DFT results

| Formula | Space group | Method | Result |
|---|---|---|---|
| Mg4CrZn5Sn6As16 | P-4 | r2SCAN+rVV10 | unit-cell volume 809.6 Å³; number of atoms in the cell 32; volume per atom 25.30 Å³ |
| Ca6O5F | C2/m | r2SCAN+D3(BJ) | cell volume V (Z = 2) 327.7 Å³ |
| Sr2TaO3(BO3) | P21 | r2SCAN meta-GGA | unit cell volume 269.4 Å³; number of atoms in the cell 20 |
| Na2SiO3 | Cmc21 | HSE06 hybrid DFT | unit-cell volume 308.9 Å³; number of formula units Z 4 |
| TiCr2Si6 | C222 | r2SCAN meta-GGA | cell volume (Z = 2) 224.1 Å³ |
| layered perovskite Sr2TiO4 | - | SevenNet-0 (machine-learned potential) | unit-cell volume (Z = 2) 195.3 Å³; volume per atom 13.95 Å³ |
| MgSn | Pm-3m | HSE06 hybrid DFT | volume of the conventional unit cell 47.74 Å³; number of atoms in the cell 2 |
| CaZnPH | P63mc | SevenNet-l3i5 (machine-learned potential) | volume of the conventional unit cell (Z = 2) 136.5 Å³; volume per atom 17.07 Å³ |
| Mo2SnP | Pmn21 | r2SCAN meta-GGA | cell volume 135.5 Å³; number of atoms in the cell 8; volume per atom 16.93 Å³ |
| NiCd | Pnma | SevenNet-0 (machine-learned potential) | unit cell volume 122.1 Å³; number of atoms in the cell 8 |
| Ti3RuZn2 | P4/mmm | PET-OMat-S (machine-learned potential) | volume of the unit cell (6 atoms) 91.39 Å³; volume per atom 15.23 Å³ |
| TiAu2 | I4/mmm | r2SCAN+D3 | volume of the conventional unit cell 99.42 Å³; number of atoms in the cell 6; volume per atom 16.57 Å³ |
| 6R-TaS2 | - | PBE+D3(BJ) | conventional cell volume (hexagonal axes, 18 atoms) 331.6 Å³ |
| tetragonal zircon BiVO4 | I41/amd | PET-OMat-S+D3(BJ) (machine-learned potential) | unit cell volume 349.5 Å³; number of formula units Z 4 |
| Mg6Si2NF | Fm-3m | DFT (PBEsol) | volume of the unit cell (40 atoms) 621.3 Å³ |
| Li3TaO4 | P2/c | r2SCAN meta-GGA | cell volume 446.4 Å³; number of formula units Z 6; volume per atom 9.300 Å³ |
| BaCaMg | I4mm | PET-OMat-S (machine-learned potential) | unit cell volume 250.5 Å³; number of formula units Z 2 |
| PbZrO3 | P4mm | DFT-LDA | volume of the conventional unit cell (5 atoms) 70.19 Å³; volume per atom 14.04 Å³ |
| HfTiFe2 | Cmcm | r2SCAN meta-GGA | volume of the conventional unit cell 223.8 Å³; number of formula units Z 4 |
| ordered Ga0.5In0.5As0.5Sb0.5 | P3m1 | DFT (PBEsol) | unit cell volume 113.6 Å³; number of atoms in the cell 4; volume per atom 28.40 Å³ |
| Li3Pb | Fm-3m | DFT (PBE) | cell volume V (16 atoms) 300.7 Å³ |
| La2CoFeO6 | C2/m | r2SCAN+U | unit cell volume 237.8 Å³; number of atoms in the cell 20 |
| ordered Zr0.5Ti0.5S2 | P-1 | rVV10 | cell volume (6 atoms) 128.2 Å³ |
| Sn4Si2TeSe | P-6m2 | r2SCAN meta-GGA | cell volume 200.3 Å³; number of formula units Z 1; volume per atom 25.04 Å³ |
| BeI2 | I41/acd | r2SCAN+rVV10 | volume of the conventional unit cell 3164 Å³; number of formula units Z 32 |
| AuCdI3 | C2/m | rVV10 | unit-cell volume (Z = 4) 713.0 Å³ |
| NaMnPuBr6 | P-31c | r2SCAN+U+rVV10 | volume of the conventional unit cell 551.9 Å³; number of atoms in the cell 18 |
| L21 AuAgZn2 | - | PET-OMAD-S (machine-learned potential) | unit cell volume (16 atoms) 242.5 Å³; volume per atom 15.16 Å³ |
| Hf2Ti2BiSb | I4mm | r2SCAN meta-GGA | unit cell volume (12 atoms) 248.7 Å³ |
| PbSn4S2Te3 | I4/mmm | HSEsol | unit cell volume 577.0 Å³; number of atoms in the cell 20 |
| SiO2 | Pm-3m | r2SCAN meta-GGA | volume of the unit cell (Z = 24) 1688 Å³ |
| TlYCdTe3 | R3m | r2SCAN+rVV10 | volume of the conventional unit cell (hexagonal axes) 619.6 Å³; number of formula units Z 3; volume per atom 34.42 Å³ |